{"formula": "Ba2TiO3(TeO3)", "sg": "R3m", "xc": "r2SCAN", "volume [Å³ per atom]": 15}
{"formula": "CaF2-type PtAl2", "xc": "LDA", "density of states within about 0.2 eV of the Fermi level [states/eV per atom]": 0.387, "mean Fermi velocity [10⁵ m/s]": 9.994}
{"formula": "Cr3MnGaSn", "sg": "#99", "xc": "PET-OMat-S (machine-learned potential)", "elastic constant C44 [GPa]": 68.14}
{"formula": "Tl2Sb2S", "sg": "#157", "xc": "r²SCAN+rVV10", "static dielectric constant": 22}